{"formula": "W4TaSi10", "sg": "I4/mmm, no. 139", "xc": "DFT (r2SCAN)", "Ta 5d PDOS at EF (states/eV/Ta atom)": 0.54, "W 5d PDOS at EF (states/eV/W atom)": 0.25, "Si 3p PDOS at EF (states/eV/Si atom)": 0.046}
{"formula": "Cr3CoMg2S8", "sg": "R-3m, no. 166", "case": "temp. 600 K", "xc": "DFT (r2SCAN)", "κ_lat (a axis) [W/m·K]": 9.2, "b-direction phonon thermal conductivity kph [W/m·K]": 9.2, "c-axis lattice thermal conductivity [W/m·K]": 9.4}